Computed values

Q: What does r²SCAN give for LaAuSi in P6_3/mmc?
A: The electrons per atom (filled shells, La 5d) is 2.0, the band centre from the Fermi level (filled shells, La 5d) is -2.73 eV, the electrons per atom (filled shells, La 4f) is 0.2, the band centre from the Fermi level (filled shells, La 4f) is -1.98 eV, the electrons per atom (filled shells, Au 5d) is 9.5 and the band centre from the Fermi level (filled shells, Au 5d) is -5.40 eV.

Task: estimate the r²SCAN result for a neutral vacant Ga site in Ti2Ga in P6_3/mmc (Ga-rich).
Answer: formation energy 3.15 eV

Task: estimate the MGGAC result for ordered FrRb0.5K1.5H3 in Cm (remark: doubtful).
Answer: mean electron effective mass 0.54 m_e

Q: What does HSE06 give for Te on the Se site in Al2TeSe2 in I4_1md?
A: The transition level above valence band (0/-2) is 3.14 eV and the transition level below conduction band (0/-2) is 0.15 eV.

Q: What does r²SCAN give for ZrTi2Fe4As4 in Pm?
A: The electrons per atom (filled shells, Zr 4d) is 3.3, the band centre from the Fermi level (filled shells, Zr 4d) is -2.89 eV, the electrons per atom (filled shells, Ti 3d) is 3.0, the band centre from the Fermi level (filled shells, Ti 3d) is -2.27 eV, the electrons per atom (filled shells, Fe 3d) is 6.8 and the band centre from the Fermi level (filled shells, Fe 3d) is -2.84 eV.

Q: What does r2SCAN with spin–orbit coupling give for holes in the valence band of RbSrPO4 in Pnma?
A: The Seebeck coefficient at 300 K (doping 1e+18 per cm³) is 678 μV/K, the Seebeck coefficient at 300 K (doping 1e+19 per cm³) is 481 μV/K, the Seebeck coefficient at 300 K (doping 1e+20 per cm³) is 289 μV/K and the Seebeck coefficient at 300 K (doping 1e+21 per cm³) is 136 μV/K.

Q: What does r²SCAN give for CaCo4Sn12 in Im-3?
A: The sizes of spin moments (with spin-orbit coupling, Co) is 0.75 μB.

Task: estimate the r2SCAN+rVV10 result for KTl2NdI6 in R3.
Answer: mean electron effective mass 3.10 m_e

Q: What does r²SCAN give for a cubic SrNbO3(100) slab?
A: The surface energy is 1.31 J/m2.

Q: What does r2SCAN+U give for NiSbO4 in I4_1md?
A: The elastic constant (C11) is 365 GPa, the elastic constant (C12) is 13.8 GPa, the elastic constant (C13) is 143 GPa, the elastic constant (C33) is 379 GPa, the elastic constant (C44) is 101 GPa and the elastic constant (C66) is 36.5 GPa.

Q: What does r2SCAN+D3(BJ) give for CaCdC2O6 in R-3?
A: The lowest optical phonon at the zone centre (negative if imaginary) is 89.70 cm⁻¹, the mean electronic relative permittivity is 2.877, the long-wavelength refractive index (mean over directions) is 1.696 and the birefringence (extraordinary less ordinary index) is -0.201.

Q: What does r2SCAN+U give for ZnGaCrO4 in Imma?
A: The rms displacement at 298 K (Zn, a) is 0.070 Å, the rms displacement at 298 K (Zn, b) is 0.069 Å, the rms displacement at 298 K (Zn, c) is 0.069 Å, the rms displacement at 298 K (Ga, a) is 0.058 Å, the rms displacement at 298 K (Ga, b) is 0.065 Å and the rms displacement at 298 K (Ga, c) is 0.061 Å.

Q: What does r²SCAN give for Sr2RhIr3Si4 in P-4m2?
A: The colour CIELAB (L*) is 77, the colour CIELAB (a*) is 4, the colour CIELAB (b*) is 5 and the colour CIELAB (C*) is 6.

Q: What does r2SCAN, harmonic give for NaTa3N5 in Cmcm?
A: The lowest optical phonon at Γ (negative if imaginary) by r2SCAN is -62 cm⁻¹, the highest phonon at Γ without the LO shift by r2SCAN is 805 cm⁻¹, the lowest phonon among the waves that double the cell (negative if imaginary) by r2SCAN is -96 cm⁻¹, the most imaginary phonon (negative, or 0 if there is none) by r2SCAN is -96 cm⁻¹ and the top of the phonon spectrum by r2SCAN is 848 cm⁻¹.

Q: What does r2SCAN+rVV10 with HSE06 band edges give for Te vacancy in Ag2HgGeTe2Se2 in C2 (in the growth that favours it most) (remark: further charges may be stable)?
A: The formation energy with Fermi level in mid gap is 1.39 eV.

Q: What does r²SCAN give for IrB2 in Pmmn?
A: The shear modulus is 105 GPa, the Young's modulus is 282 GPa, the Poisson ratio is 0.34, the density is 12.4 g/cm³, the hydrostatic bulk modulus is 286 GPa and the universal anisotropy index is 1.5.

Q: What does r²SCAN give for neutral In on the Ag site (site 4 of 5) in Au3Ag12In in P4/mmm (32-atom cell)?
A: The density of states within about 0.4 eV of the Fermi level is 0.263 states/eV per atom.

Q: What does r²SCAN give for L21 Ni2MnIn?
A: The mean phonon frequency (Ni) is 166 cm-1, the mean phonon frequency (Mn) is 185 cm-1 and the mean phonon frequency (In) is 145 cm-1.

Task: estimate the r2SCAN+rVV10 result for Pbam PbZrO3(001) on Fm-3m PbS(100).
Answer: work of separation 1.28 J/m², shortest distance across 2.59 Å and interface dipole -0.415 eV

Q: What does r²SCAN give for the (10-10) surface of Sr6Rh2Ag in P-31m (12.7 Å film)?
A: The work function is 2.35 eV.

Q: What does r²SCAN give for SrAu2Zn2In in P-3m1?
A: The interband ε2 (3 eV) is 8.5 and the interband ε2 (5 eV) is 3.7.

Q: What does r2SCAN+rVV10 give for KNa2BiO4 in C2/m?
A: The calculated band gap is 1.42 eV.

Task: estimate the r2SCAN+rVV10 with HSE06 band edges result for F-43m BN(110) on Pnnm CaBr2(110).
Answer: valence offset (film less substrate) 0.137 eV and conduction offset (film less substrate) 0.0435 eV

Q: What does r2SCAN+rVV10 give for NbPd2Te3 in P21/m?
A: The absorption of a small sphere in water (400 to 700 nm) is 12 μm²/μm³ and the absorption of a small sphere in water (700 to 1350 nm) is 5.2 μm²/μm³.

Task: estimate the HSE06 result for Pb8O3(B2O5)(BO3)2 in Aea2.
Answer: calculated band gap 3.61 eV

Task: estimate the r²SCAN result for Ti3Rh6Al in P21/m.
Answer: mean Bader basin volume (Ti) 9.2 Å³, mean Bader basin volume (Rh) 18.2 Å³ and mean Bader basin volume (Al) 5.4 Å³

Task: estimate the r²SCAN result for ZnTaO3 in P-1 (remark: has imaginary modes).
Answer: most imaginary phonon frequency -64 cm-1 and highest phonon frequency 978 cm-1

Task: estimate the r²SCAN result for CsAsTeO6 in P312.
Answer: quadrupole coupling size (As) 7.56 MHz, highest NQR line (As) 3.78 MHz, field gradient Vzz (Te) 4.00 ×10²¹ V/m², field gradient's asymmetry (Te) 0.00, field gradient Vzz (O) 11.8 ×10²¹ V/m² and field gradient's asymmetry (O) 0.95

Q: What does r2SCAN with spin–orbit coupling give for HoAgPb in P6_3mc (remark: The undoped crystal's own electrons and holes change the coefficient by 10 μV/K or more up to 10²⁰ per cm³ at 300 K, up to 10²¹ at 600 K and up to 10²¹ at 900 K, and the second set's often at heavier doping and lower temperature too. Those values, of which some even have their sign reversed, hang on the overlap, and on giving electrons and holes the same relaxation time. r2SCAN can close a real gap)?
A: The undoped Seebeck coefficient with scattering by density of states (300 K) is 2 μV/K, the undoped Seebeck coefficient with scattering by density of states (600 K) is 6 μV/K and the undoped Seebeck coefficient with scattering by density of states (900 K) is 9 μV/K.

Q: What does r2SCAN+U+rVV10 give for CrHBr4 in C2/c?
A: The electrons per atom (filled shells, Cr 3d) is 4.5, the band centre from the valence band top (filled shells, Cr 3d) is -2.25 eV, the electrons per atom (filled shells, H 1s) is 0.6, the band centre from the valence band top (filled shells, H 1s) is -5.30 eV, the electrons per atom (filled shells, Br 4p) is 5.3 and the band centre from the valence band top (filled shells, Br 4p) is -1.91 eV.

Q: What does r²SCAN give for HfAuB in Cmcm?
A: The resistivity times mean free path along worst axis is 69.2 ×10⁻¹⁶ Ω m².

Q: What does r2SCAN+rVV10 give for ZrWMoO7 in P2_1?
A: The density is 6.83 g/cm³, the energy above competing phases is 35 meV/atom, the cohesive energy is 6.72 eV/atom and the states at Fermi level is 0.05 per eV per atom.